[r2SCAN] Sc2RuCu [Fm-3m]: unit-cell volume = 264.5 Å³, number of atoms in the cell = 16, volume per atom = 16.53 Å³
[LDA] orthorhombic Ba₂ZrTiSe₆ [Pmm2]: unit-cell volume (10 atoms) = 259.7 Å³
[SCAN] tetragonal Ba₂LuAgO₃Te [P4/nmm]: unit-cell volume = 333.0 Å³, number of atoms in the cell = 16
[B3LYP] ThSi [Pnma]: unit-cell volume (Z = 4) = 203.7 Å³
[PBEsol] orthorhombic HfTi₂Os₃Al₆ [Imm2]: unit-cell volume = 352.5 Å³, number of atoms in the cell = 24
[LAK] tetragonal Ag₂AuIn [P4/mmm]: unit-cell volume (Z = 1) = 81.49 Å³
[PBEsol] hexagonal beryllium silicon nitride [P6̄m2]: unit-cell volume = 37.76 Å³, number of formula units Z = 1
[PBEsol] monoclinic Ag₈InGa₂ [Cm]: unit-cell volume = 371.6 Å³, number of atoms in the cell = 22, volume per atom = 16.89 Å³
[vdW-DF3-opt2] PbCdSe2 [Pmmn]: unit-cell volume (Z = 2) = 233.5 Å³
[r2SCAN] hexagonal cesium hexachlorotantalate [P6₃mc]: unit-cell volume = 559.8 Å³, number of formula units Z = 2, volume per atom = 34.99 Å³
[r2SCAN+rVV10] rhombohedral PbY₇Bi₈Te₂₄ [R3m]: unit-cell volume (hexagonal axes) = 4204 Å³, number of formula units Z = 3, volume per atom = 35.03 Å³
[HSE06] tetragonal LiSbAs₂ [I4̄2d]: unit-cell volume (Z = 4) = 420.2 Å³
[HSE06] Li2SiSe3 [Imm2]: unit-cell volume = 272.1 Å³, number of formula units Z = 2, volume per atom = 22.68 Å³
[r2SCAN+rVV10] monoclinic (C₂H₈N)₂(Br₂)Br₂ [C2/m]: unit-cell volume (Z = 2) = 607.4 Å³, volume per atom = 11.68 Å³
[PBE] hexagonal potassium bismuthide [P6₃/mmc]: unit-cell volume (8 atoms) = 373.3 Å³
[PBEsol] Ti6ZnSn2 [P-62m]: unit-cell volume (9 atoms) = 158.5 Å³
[r2SCAN] tetragonal CaPt₄Ga₂ [P4₂/mnm]: unit-cell volume = 240.8 Å³, number of formula units Z = 2, volume per atom = 17.20 Å³
[r2SCAN] Ac6AsS5 [P4/mmm]: unit-cell volume (12 atoms) = 350.9 Å³, volume per atom = 29.24 Å³
[r2SCAN] orthorhombic TiCoZn₂ [Pmmn]: unit-cell volume (8 atoms) = 106.5 Å³
[PBEsol] orthorhombic lanthanum titanium trioxide: unit-cell volume = 241.1 Å³, number of formula units Z = 4
[r2SCAN] CaPtCd [Pnma]: unit-cell volume = 264.5 Å³, number of formula units Z = 4
[r2SCAN+rVV10] rhombohedral RbGdTe₂ [R3̄m]: unit-cell volume (hexagonal axes, 12 atoms) = 448.8 Å³
[PBEsol] orthorhombic ruthenium monoboride [Immm]: unit-cell volume (Z = 4) = 80.92 Å³
[HISS] Nb3Zr2W3 [Immm]: unit-cell volume (Z = 2) = 290.3 Å³
[MACE-MPA-0 (machine-learned potential)] rhombohedral Ba₃Sc₄O₉ [R3̄]: unit-cell volume (hexagonal axes, 48 atoms) = 712.9 Å³
[HISS] trigonal CsAlAsH [P3m1]: unit-cell volume = 98.10 Å³, number of formula units Z = 1
[PBEsol+D3] trigonal BaCaCu₂Si₂ [P3̄m1]: unit-cell volume = 127.2 Å³, number of formula units Z = 1
[r2SCAN+U] monoclinic MnVO₃ [Cc]: unit-cell volume (20 atoms) = 207.6 Å³
[PBE] SbSeI [Pnma]: unit-cell volume = 431.8 Å³, number of formula units Z = 4, volume per atom = 35.98 Å³
[optB86b-vdW] trigonal TiSiTe [P3̄m1]: unit-cell volume (Z = 2) = 124.8 Å³
[r2SCAN+rVV10] tetragonal ScZrTc [P4/nmm]: unit-cell volume (6 atoms) = 118.9 Å³, volume per atom = 19.82 Å³
[r2SCAN] cubic gallium arsenide: unit-cell volume (Z = 4) = 181.8 Å³